Ga$_{2}$AlCrO$_{6}$ (space group No. 146) was studied in HSE06, where its max. abs. magnetic moment per Cr atom (within atomic spheres) equals 2.46 Bohr magnetons.

Cu$_{2}$O(SeO$_{4}$) (space group No. 12) was studied in HSE06, where its max. abs. magnetic moment per Cu atom (within atomic spheres) equals 0.75 Bohr magnetons and its max. abs. magnetic moment per O atom (within atomic spheres) equals 0.15 Bohr magnetons.